Simulation summary

Ga7Sb5As2 [R3m], at 1 GPa by DFT (PBEsol) => cell volume per atom 26.4 A^3/atom
K$_3$LiPb$_3$O$_8$ [R$\bar{3}$m] by DFT (r2SCAN) => E$_{hull}$ 27 meV/atom, cohesive energy E$_c$ 3.71 eV/atom, ρ 6.18 g/cm3, formation energy per atom including spin-orbit coupling -1.305 eV/atom
SrZnIrO$_5$ [C2/c] by DFT (r2SCAN) => calculated band-gap energy 0.44 eV
Mg2CdZn2Te5 [I-4m2], (1110) surface, ending in Mg2CdZn2Te5 over Mg2CdZn2Te5, from the bulk band edges by hybrid DFT (HSE06) => valence band maximum below the vacuum level 5.85 eV